{"compound": "RhGe4", "space_group": "P3121", "method": "r2SCAN", "absorption of a small sphere in water (400 to 700 nm) [μm²/μm³]": 7.8, "absorption of a small sphere in water (700 to 1350 nm) [μm²/μm³]": 2.3}
{"compound": "VW8", "space_group": "I4/mmm", "method": "r2SCAN", "absorption of a small sphere in water (400 to 700 nm) [μm²/μm³]": 11, "absorption of a small sphere in water (700 to 1350 nm) [μm²/μm³]": 4.5}
{"compound": "Bi2Ni3", "space_group": "P-3m1", "method": "r2SCAN+rVV10", "field gradient Vzz (Bi) [×10²¹ V/m²]": 0.21, "field gradient's asymmetry (Bi)": 0.00, "quadrupole coupling size (Bi) [MHz]": 2.13, "highest NQR line (Bi) [MHz]": 0.356}
{"compound": "V2O11Se2", "space_group": "C2/c", "system": "chlorine-for-oxygen substitution, site 8f at 0.15 0.12 0.91", "method": "r2SCAN with HSE06 band edges", "unpaired electrons (charge +1)": 0.00, "unpaired electrons (charge 0)": 1, "unpaired electrons (charge -1)": 0.00}